Calculated properties

Crystal & Symmetry & Theory & Photon energy at which the direct absorption coefficient reaches 1 μm⁻¹ [eV] & Theoretical absorption onset relative to the band gap [eV] & Photon energy at which the direct absorption coefficient reaches 10 μm⁻¹ [eV] & Optical absorption coefficient for vertical transitions at a wavelength of 589 nm [per μm] & Limiting efficiency of a 0.5-micrometre-thick solar cell based on the direct absorption spectrum [%] \\
\hline
CeUO5 & C2/c & r2SCAN shifted to the HSE06 gap + spin-orbit coupling & 3.29 & 0.48 & 3.70 & 0.00 & 2.1 \\